First-principles data

We ran r²SCAN+rVV10 on CdSe(10$\bar{1}$0) (P6$_3$mc) with a ZnWO$_4$(111) (P2/c) overlayer and found that its ideal work of separation is 0.609 J/m2, its shortest interatomic distance across the interface is 2.36 Å and its potential step due to the interface dipole is 0.549 eV.

We ran r²SCAN+rVV10 on LaTaO$_4$(100) (P2$_1$/c) with a Fe$_3$Si(110) (Fm$\bar{3}$m) overlayer (remark: this method failed a lab check: work of separation) and found that its ideal work of separation is 1.36 J/m2.

We ran r²SCAN+rVV10 on GdGaO$_3$(001) (Pnma) with a Sb$_2$S$_3$(100) (Pnma) overlayer and found that its ideal work of separation is 0.704 J/m2, its shortest interatomic distance across the interface is 2.20 Å and its potential step due to the interface dipole is -0.00588 eV.

When RbTbSe$_2$(10$\bar{1}$4) (R$\bar{3}$m) with a ZrSi$_2$(021) (Cmcm) overlayer is calculated with r²SCAN+rVV10 (remark: this method failed a lab check: work of separation), the ideal work of separation is 0.51 J/m2.

We ran r²SCAN+rVV10 on CdSe(10$\bar{1}$0) (P6$_3$mc) with a Na$_2$Se(111) (Fm$\bar{3}$m) overlayer and found that its ideal work of separation is 0.42 J/m2, its shortest interatomic distance across the interface is 2.78 Å and its potential step due to the interface dipole is -2.14 eV.

When Ti$_3$AlC(100) (Pm$\bar{3}$m) with an YSi$_2$(001) (I4$_1$/amd) overlayer is calculated with r²SCAN+rVV10, the ideal work of separation is 2.67 J/m2, the shortest interatomic distance across the interface is 2.42 Å and the Φ(YSi$_2$) − Φ(Ti$_3$AlC) is 0.716 eV.

When Bi$_2$GeTe$_4$(0001) (R$\bar{3}$m) with a Cd$_2$GeAs$_4$(100) (Pnma) overlayer is calculated with r²SCAN+rVV10, the ideal work of separation is 0.32 J/m2 and the shortest interatomic distance across the interface is 2.73 Å.

When Ru(10$\bar{1}$0) (P6$_3$/mmc) with a HfH$_2$(101) (I4/mmm) overlayer is calculated with r²SCAN+rVV10, the ideal work of separation is 4.18 J/m2, the shortest interatomic distance across the interface is 1.74 Å and the Φ(HfH$_2$) − Φ(Ru) is -0.995 eV.

We ran r²SCAN+rVV10 on Sn(100) on top of zinc blende-structured SiC(110) (remark: this method failed its lab check) and found that its ideal work of separation is 1.71 J/m2 and its contact angle is 0 degrees.

We ran r²SCAN+rVV10 on P4/mmm TiAlN2(001) [rock salt (100)] on F-43m ScAuSn(100) (remark: this method failed a lab check: work of separation) and found that its ideal work of separation is 1.71 J/m2.

We ran r²SCAN+rVV10 on Bi$_2$Te$_2$Se(0001) (R$\bar{3}$m) with a Pd$_2$Si(0001) (P$\bar{6}$2m) overlayer (remark: this method failed a lab check: work of separation) and found that its ideal work of separation is 0.87 J/m2.

When InVO$_4$(011) (Cmcm) with a Dy(10$\bar{1}$0) (P6$_3$/mmc) overlayer is calculated with r²SCAN+rVV10 (remark: this method failed a lab check: work of separation), the ideal work of separation is 4.09 J/m2.

When MgF$_2$(110) (P4$_2$/mnm) with a GeTe(11$\bar{2}$0) (R3m) overlayer is calculated with r²SCAN+rVV10, the ideal work of separation is 0.24 J/m2, the shortest interatomic distance across the interface is 2.72 Å and the potential step due to the interface dipole is -0.24 eV.

We ran r²SCAN+rVV10 on CuAl(10$\bar{1}$) (C2/m) with a Ru(10$\bar{1}$1) (P6$_3$/mmc) overlayer and found that its ideal work of separation is 4.34 J/m2, its shortest interatomic distance across the interface is 2.42 Å and its Φ(Ru) − Φ(CuAl) is 0.686 eV.

We ran r²SCAN+rVV10 on Pt(001) on top of baddeleyite-structured HfO$_2$($\bar{1}$11) (remark: this method failed a lab check: a work of adhesion's change between two substrates) and found that its ideal work of separation is 1.42 J/m2, its work of adhesion (capped at twice the metal surface energy) is 1.42 J/m2 and its contact angle is 116 degrees.

We ran r²SCAN+rVV10 on BeO(11$\bar{2}$0) (P6$_3$mc) with a NiSi$_2$(111) (Fm$\bar{3}$m) overlayer (remark: this method failed a lab check: work of separation) and found that its ideal work of separation is 0.44 J/m2.